Computed values

Calculations on Ruddlesden–Popper antiperovskite Li7O2Br3 with r2SCAN shifted to the HSE06 gap yield an onset of direct absorption at 1 per μm of 6.23 eV, a theoretical onset above band gap of 0.29 eV, an onset of direct absorption at 10 per μm of 6.39 eV, a direct absorption at 589 nm of 0.00 per μm and an efficiency of an ideal solar cell 0.5 μm thick by direct absorption of 0.0 %.